Calculated properties

When HfZr3N4 (No. 166) is calculated with DFT (r2SCAN), the unit cell volume (hexagonal axes) is 286.6 Å³ and the number of formula units Z is 3.

We ran SOGGA11 on Sc4BiTe3 (Cmmm) and found that its cell volume (16 atoms) is 417.7 Å³.

We ran DFT-PBEsol on CuAu-ordered Ga2PAs and found that its unit-cell volume (4 atoms) is 85.33 Å³.

We ran AM05 on Mg4ZnTe5 (R3m) and found that its volume of the conventional unit cell (hexagonal axes, 30 atoms) is 979.8 Å³ and its volume per atom is 32.66 Å³.

When Ga3BP4 (P-4m2) is calculated with r2SCAN0, the unit cell volume is 142.0 Å³ and the number of atoms in the cell is 8.

When PbZrO3 (R-3c) is calculated with TM, the volume of the unit cell (hexagonal axes, 30 atoms) is 425.6 Å³.

When BaMgIn3 (I-4m2) is calculated with MACE-MPA-0 (machine-learned potential), the volume of the unit cell (10 atoms) is 302.1 Å³.

We ran DFT (r2SCAN) on Hg4CdSe2Te3 (No. 160) and found that its unit cell volume (hexagonal axes) is 990.5 Å³ and its number of formula units Z is 3.

We ran HSE12 on CaAu2Sn7 (No. 139) and found that its unit cell volume is 523.7 Å³ and its number of atoms in the cell is 20.

We ran MACE-MPA-0 (machine-learned potential) on LuScAs2O8 (No. 119) and found that its unit cell volume (24 atoms) is 301.0 Å³.

When Na2NiO2 (No. 166) is calculated with hybrid DFT (HSE06) (remark: doubtful: it relaxed to a cell whose proportions differ from the given one's by over 8%), the unit cell volume (hexagonal axes) is 223.0 Å³ and the number of formula units Z is 3.

We ran SevenNet-l3i5 (machine-learned potential) on ZnBi (No. 61) and found that its unit cell volume is 455.0 Å³ and its number of atoms in the cell is 16.

We ran SG4 on TiTaMo6 (No. 38) and found that its unit cell volume is 249.0 Å³ and its number of formula units Z is 2.

When CuScSnTe3 (No. 12) is calculated with r2SCAN+rVV10, the cell volume is 647.8 Å³ and the number of atoms in the cell is 24.

When LuAlO3 (No. 167) is calculated with DFT-PBEsol, the conventional cell volume (hexagonal axes) is 296.3 Å³, the number of atoms in the cell is 30 and the volume per atom is 9.877 Å³.

We ran r2SCAN+U on Tl2AcNp3O12 (C2/m) and found that its volume of the conventional unit cell is 628.6 Å³ and its number of atoms in the cell is 36.

We ran DFT-PBEsol on marcasite-type RuTe2 (No. 58) and found that its unit-cell volume (6 atoms) is 135.0 Å³.

We ran DFT (r2SCAN) on RhSn7W8O32 (No. 5) and found that its cell volume V is 1314 Å³ and its number of formula units Z is 2.

We ran hybrid DFT (HSE06) on TaZr2 (P6/mmm) and found that its unit-cell volume is 62.61 Å³ and its number of formula units Z is 1.

We ran DFT-PBEsol on CdHgSTe (No. 160) and found that its cell volume V (hexagonal axes) is 354.4 Å³, its number of atoms in the cell is 12 and its volume per atom is 29.54 Å³.

When SnO2 (No. 137) is calculated with PBEsol+SOC, the unit cell volume (6 atoms) is 68.38 Å³.

When PbBiSbTe4 (I-4m2) is calculated with MACE-MPA-0 (machine-learned potential), the volume of the conventional unit cell is 505.8 Å³ and the number of atoms in the cell is 14.

We ran DFT-PBEsol on CuNi2In (No. 119) and found that its cell volume is 102.5 Å³ and its number of formula units Z is 2.

When CaBiSe2Br (No. 12) is calculated with MACE-MPA-0 (machine-learned potential), the cell volume (20 atoms) is 628.6 Å³ and the volume per atom is 31.43 Å³.